crystal, symmetry, case, method, remark, result
(001)-oriented HfSeI surface, "Pmmn, orthorhombic", -, DFT (r2SCAN), -, specific surface energy 0.0 J/m^2
AgNi2Co3, "P4/mmm, tetragonal", -, hybrid DFT (HSE06), -, net spin moment 1.3 μB per atom
Ga2Al3N5, I4/mmm, +3.6% shear strain between [110] and [001], DFT (r2SCAN), -, lowest zone-center optical phonon frequency (negative if imaginary) 146.1 cm^-1; average κ_L at 300 K 23.32 W/(m K); in-plane (⊥ c) lattice thermal conductivity at 300 K 25.91 W/(m K); average lattice thermal conductivity of the isotopically pure crystal at 300 K 23.47 W/(m K)
La2Pt4InSn, "P-3m1, trigonal", -, DFT (r2SCAN), -, density of states at the Fermi level 0.50 per eV per atom
CdIn2Se4, I-42m, -, DFT (r2SCAN), -, rate of change of band-gap energy with temperature at 300 K -0.50 meV/K; zero-point renormalisation (ZPR) of E_g -62 meV; band gap renormalization at 300 K -178 meV; band gap shift ΔE_g at 300 K relative to 0 K -116 meV; average high-frequency dielectric constant ε_∞ 6.80
barium metatantalate, "P-31m, trigonal", molybdenum atom occupying a tantalum lattice site (Mo_Ta), hybrid DFT (HSE06), -, trap level E_t − E_v (+/0) 2.90 eV; trap depth E_c − E_t (+/0) 3.03 eV; trap level E_t − E_v (0/-) 4.38 eV; trap depth E_c − E_t (0/-) 1.56 eV; trap level E_t − E_v (-/2-) 4.71 eV; trap depth E_c − E_t (-/2-) 1.22 eV
EuPdTl2, "Cmcm, orthorhombic", -, r2SCAN+U, -, average spin moment m_s per Eu site including the moments it induces 7.21 μ_B
(111)-oriented AgCu2SbTe4 surface, "I-42m, tetragonal", -, r2SCAN+rVV10, -, specific surface energy 0.4 J/m^2
amorphous Ta72Zr28 oxide, -, -, r2SCAN with HSE06's shift, a learned potential made the glass, calculated optical band gap (Tauc) 4.725 eV; n at 633 nm 2.149
Ba3InRuIrO9, "P6_3mc, hexagonal", -, DFT (r2SCAN), -, distance between the nearest ruthenium and oxygen atoms 1.94 Å; distance between the nearest iridium and oxygen atoms 1.99 Å; distance between the nearest indium and oxygen atoms 2.12 Å; distance between the nearest barium and oxygen atoms 2.91 Å
LaScSn, I4/mmm, -, DFT (r2SCAN), -, La atomic magnetic moment μ(La) 0.25 μ_B; Sc atomic magnetic moment μ(Sc) 0.27 μ_B; Sn atomic magnetic moment μ(Sn) -0.05 μ_B
Ga5Al2, C2/c, -, DFT (r2SCAN), -, ε_2^inter(3 eV) 10; ε_2^inter(5 eV) 1.7